DFT results

We ran r2SCAN meta-GGA on MgScHf in I4mm, No. 107 and found that its density of states within about 0.2 eV of the Fermi level is 0.652 states/eV per atom, its mean Fermi velocity is 3.197 10⁵ m/s, its Drude plasma energy (mean over directions) is 2.894 eV, its Drude plasma energy (in the basal plane) is 3.322 eV, its Drude plasma energy (along c) is 1.749 eV and its resistivity times mean free path, ρλ (mean over directions) is 23.28 10⁻¹⁶ Ω m².

We ran r2SCAN meta-GGA on CoNi2 in I4_1/amd, No. 141 and found that its mean Bader charge (Co) is 0.18 e and its mean Bader charge (Ni) is -0.09 e.

We ran r2SCAN+rVV10 on RbBiCuBr6 in P1, No. 1 and found that its sizes of spin moments (with spin-orbit coupling, Cu) is 0.51 μB.

We ran DFT-LDA on HfTiAg3 in P4mm and found that its density of states within about 0.2 eV of the Fermi level is 0.549 states/eV per atom, its spin polarisation near the Fermi level is 3.19 % and its largest spin moment on one atom is 0.474 μB.

When Mg2Ni4ZnGe3 in P-4m2, No. 115 is calculated with r2SCAN meta-GGA, the bulk modulus is 116 GPa.

We ran r2SCAN+D3(BJ) on Cs2Pd2PtSe4 in Fmmm, No. 69 (-0.75% isotropic strain within the (010) plane) and found that its volume is 28.1 Å³/atom.

We ran r2SCAN+rVV10 on FrLuPo2 in R-3m, No. 166 and found that its electrons per atom (filled shells, Lu 5d) is 1.8, its band centre from the valence band top (filled shells, Lu 5d) is -2.62 eV, its electrons per atom (filled shells, Lu 4f) is 14, its band centre from the valence band top (filled shells, Lu 4f) is -5.34 eV, its electrons per atom (filled shells, Po 6p) is 4.8 and its band centre from the valence band top (filled shells, Po 6p) is -1.88 eV.

When thorium dioxide (111) with an indium nitride (10-10) overlayer is calculated with r2SCAN+rVV10 with HSE06 band edges, the valence offset (film less substrate) is 1.78 eV and the conduction offset (film less substrate) is -3.57 eV.

When Mn3WO6 in R-3, No. 148 (-1.5% uniaxial deformation along [11-20], cell otherwise fixed) is calculated with r2SCAN meta-GGA (remark: not the ground state), the net moment is 1.50 μB/atom.

We ran r2SCAN+rVV10 on K3Sr2PaTe6 in C2/m and found that its volume is 37.9 Å³/atom.

When Pb substituting for In (site 1 of 3) in In5GaSb6 in Pmm2 (1 in 20) is calculated with mBEEF (remark: doubtful: it includes the strain energy of another functional's geometry), the substitution energy is 0.72 eV.

We ran HSE06 hybrid DFT on PdCu4Ni2 in P-1, No. 2 and found that its lowest optical phonon at the zone centre (negative if imaginary) is 128.8 cm⁻¹.

When monoclinic ThC2 is calculated with the RPA on formation and cohesion (on r2SCAN's orbitals), the formation energy by the RPA is -0.26 eV per atom. Measurements on it find a formation enthalpy of -117.2 kJ/mol (monoclinic, 298 K).

We ran r2SCAN meta-GGA on Er3Ni6Al2 in Im-3m, No. 229 and found that its highest phonon energy is 44 meV.

When K2LiVBr6 in C2/m is calculated with r2SCAN+U+rVV10, the distance to the next valence band of its spin is 0.01 eV.

When spinel ZnCo2O4 is calculated with DD-r2SCANH with spin-orbit coupling, the excess of the least direct gap over the band gap by DD-r2SCANH is 0.04 eV.

We ran r2SCAN+D3(BJ) on a (11-20) slab of In2Ga2AsSb3 in P3m1, No. 156 (8.8 Å thick) and found that its surface energy is 0.45 J/m2.

When tin dissolved at low concentration in Ba2In in Pnma, No. 62 is calculated with r2SCAN meta-GGA (remark: it replaces In; with a chemical potential of -1.0 eV for the replaced atom), the heat of solution from its element is -1.95 eV.

When Zr3ZnC2 in P6_3/mmc, No. 194 is calculated with r2SCAN meta-GGA, the field gradient Vzz (Zn) is -11.3 ×10²¹ V/m², the field gradient's asymmetry (Zn) is 0.00, the quadrupole coupling size (Zn) is 33.2 MHz, the highest NQR line (Zn) is 9.96 MHz, the field gradient Vzz (C) is 0.34 ×10²¹ V/m² and the field gradient's asymmetry (C) is 0.00.

When Sc3Zr2Ag3 in Immm, No. 71 is calculated with r2SCAN meta-GGA, the mean Bader basin volume (Sc) is 12.6 Å³, the mean Bader basin volume (Zr) is 23.3 Å³ and the mean Bader basin volume (Ag) is 27.6 Å³.

When Sc2Ni3CuSi4 in P-4m2 is calculated with r2SCAN meta-GGA, the mean Bader charge (Sc) is 1.63 e, the mean Bader charge (Ni) is -1.04 e, the mean Bader charge (Cu) is -0.39 e and the mean Bader charge (Si) is 0.06 e.

We ran HSE06+SOC on electrons in Sb2S3 in P21/m and found that its Seebeck coefficient at 300 K (doping 1e+18 per cm³) is -490 μV/K, its Seebeck coefficient at 300 K (doping 1e+19 per cm³) is -295 μV/K, its Seebeck coefficient at 300 K (doping 1e+20 per cm³) is -124 μV/K and its Seebeck coefficient at 300 K (doping 1e+21 per cm³) is -35 μV/K.

We ran r2SCAN meta-GGA on CeCo3B2 in P6/mmm, No. 191 and found that its density of states within about 0.2 eV of the Fermi level is 0.496 states/eV per atom.

We ran r2SCAN meta-GGA on Sr3GaO2 in Pmmn, No. 59 and found that its energy of formation is -2.10 eV/atom.